First-principles data

Compound & Symmetry & Case & Method & Remark & Result & observed \\
\hline
KCaUBr$_{6}$ & P$\bar{3}$1c & - & r²SCAN+U & - & DOS-weighted average of E − E$_{VBM}$ over occupied Br 4p states -3.31 eV & - \\
Li$_{2}$S & P6$_{3}$/mmc & - & GGA-PBEsol & - & mass density 1.662 g/cc; mean NN distance 2.289 angstrom; a 3.877 angstrom; shortest Li nearest-neighbor distance 2.227 angstrom & Li2S (Fm-3m): density 1.64 g/cm³ \\
Cu$_{2}$Ga$_{2}$Al & Pmmn & - & r²SCAN & - & aluminum electric field gradient (V$_{zz}$) 1.72 ×10²¹ V/m²; asymmetry parameter of the electric field gradient at Al 0.51; magnitude of C$_{Q}$(Al) 6.10 MHz; highest ν$_{NQR}$(Al) 1.75 MHz & - \\
CdGa$_{4}$As$_{4}$Se & R3m & gallium vacancy defect, Wyckoff 3a (0, 0, 0.2), at the chemical potential limit that most favors the defect & r²SCAN with HSE06 band edges & further charges may be stable & defect formation energy at the valence band maximum (q = +1) 2.55 eV; defect formation energy at the valence band maximum (q = 0) 3.21 eV; defect formation energy at the valence band maximum (q = -1) 3.39 eV; defect formation energy at the valence band maximum (q = -2) 3.71 eV; defect formation energy at the valence band maximum (q = -3) 4.46 eV & - \\
MgSiAsP & I2$_{1}$2$_{1}$2$_{1}$ & 1/1 superlattice & r²SCANh & - & theoretical E$_{g}$ 2.01 eV & - \\
MgBe2AlP3 & P63 & - & r²SCAN & - & theoretical E$_{g}$ 1.72 eV & - \\
Y$_{8}$GeAs$_{3}$Se$_{4}$ & R$\bar{3}$m & - & r²SCAN & - & energy width ΔE of the hyperbolic window 0.00 eV; interband ε$_{2}$ averaged over 800–2500 nm 0.82 & - \\
Ta$_{5}$WMo$_{6}$ & Immm & - & GGA-PBEsol & - & near-Fermi-level density of states (DOS, window half-width ≈ 0.4 eV) 0.601 states/eV per atom & - \\
C18H14N2O4Zn & C2/c & - & r²SCAN+rVV10 & - & volume per atom 10.4 Å3/atom & - \\
NdEr$_{3}$S$_{6}$ & P2$_{1}$/m & erbium vacancy defect, 2e site (0.44, 0.25, 0.33) & r²SCAN with HSE06 band edges & further charges may be stable; 4f levels left out & trap level E$_{t}$ − E$_{v}$ (+/−) 0.72 eV; trap depth E$_{c}$ − E$_{t}$ (+/−) 1.08 eV; trap level E$_{t}$ − E$_{v}$ (−/3−) 1.02 eV; trap depth E$_{c}$ − E$_{t}$ (−/3−) 0.78 eV & - \\
Ca$_{2}$ScNbO$_{6}$ & C2/m & - & r²SCAN & - & K/G 1.83; longitudinal wave velocity 8.29 km/s; transverse speed of sound 4.66 km/s; Debye velocity 5.19 km/s; Debye characteristic temperature 669 K; lower limit of lattice thermal conductivity 1.8 W/mK & - \\
full-Heusler Ru$_{2}$VSi & - & - & r²SCAN & the magnetic order is undecided & maximum local magnetic moment 0.94 μB; volume magnetization μ$_{0M}$ 0.00 T; magnitude of the spin polarization at the Fermi level 0.00 %; lowest energy among non-FM spin configurations, referenced to FM -3 meV per magnetic atom & - \\
La4Te2SeS & P2/m & - & r²SCAN+rVV10 & - & 11 component of the elastic stiffness tensor in Voigt notation 111 GPa; 12 component of the elastic stiffness tensor in Voigt notation 40.3 GPa; 13 component of the elastic stiffness tensor in Voigt notation 53.7 GPa; 22 component of the elastic stiffness tensor in Voigt notation 111 GPa; 23 component of the elastic stiffness tensor in Voigt notation 54.6 GPa; 33 component of the elastic stiffness tensor in Voigt notation 98.2 GPa & - \\
AlZnLa3S7 & P63 & positive charge carriers (holes) & HSE06 with spin–orbit coupling & - & absolute Seebeck coefficient S(T = 900 K) at doping level N = 1e+18 cm⁻³ 704 uV/K; absolute Seebeck coefficient S(T = 900 K) at doping level N = 1e+19 cm⁻³ 506 uV/K; absolute Seebeck coefficient S(T = 900 K) at doping level N = 1e+20 cm⁻³ 310 uV/K; absolute Seebeck coefficient S(T = 900 K) at doping level N = 1e+21 cm⁻³ 130 uV/K & - \\
ScTiTe$_{4}$ & P2/m & - & r²SCAN+rVV10 & - & λ at the reflectance dip 440 nm; reflectance at the dip 29 % & - \\
Mg$_{3}$Cd$_{2}$ZnSe$_{6}$ & P$\bar{4}$m2 & - & GGA-PBEsol & - & average electron effective mass 0.13 m0 & - \\
(101) Ca$_{2}$Ru$_{2}$O$_{7}$ surface & Ima2 & top layer half a plane of O, then O and 2 O & r²SCAN & - & WF 5.22 eV & - \\
KCe(CO$_{3}$)(PO$_{4}$) & P2$_{1}$ & - & r²SCAN with spin–orbit coupling & - & energy separation of the spin-split valence bands 0.00 meV; conduction band spin-splitting energy 14 meV; conduction-band spin-splitting coefficient α 0.06 eV Å & - \\
Sc$_{2}$RhCu & Pmma & - & r²SCAN & - & formation energy from the elements -0.67 eV atom⁻¹ & - \\
PtTi & C2/m & - & LDA (VWN) & doubtful: it includes the strain energy of another functional's geometry & ΔE (vs. P213 phase) -71.36 meV/atom & - \\
ScNiP & Pnma & mobile electrons & r²SCAN with spin–orbit coupling & The undoped crystal's own electrons and holes change the coefficient by 10 μV/K or more up to 10²⁰ per cm³ at 300 K, up to 10²¹ at 600 K and up to 10²¹ at 900 K, and the second set's often at heavier doping and lower temperature too. Those values hang on the overlap, and on giving electrons and holes the same relaxation time. r2SCAN can close a real gap. HSE06 gives these bands no gap & absolute Seebeck coefficient S(T = 300 K) at doping level N = 1e+18 cm⁻³ -37 uV/K; absolute Seebeck coefficient S(T = 300 K) at doping level N = 1e+19 cm⁻³ -42 uV/K; absolute Seebeck coefficient S(T = 300 K) at doping level N = 1e+20 cm⁻³ -70 uV/K; absolute Seebeck coefficient S(T = 300 K) at doping level N = 1e+21 cm⁻³ -64 uV/K & - \\
V$_{3}$NiB$_{5}$ & Cmcm & - & r²SCAN & - & formation energy from the elements -0.71 eV atom⁻¹ & - \\
Sr$_{6}$MgAg$_{5}$ & Immm & - & r²SCAN & - & formation energy from the elements -0.18 eV atom⁻¹ & - \\
Hf$_{2}$GeSiO$_{8}$ & C2/m & - & r²SCAN & - & total magnetic moment per atom 0.00 μB/atom & - \\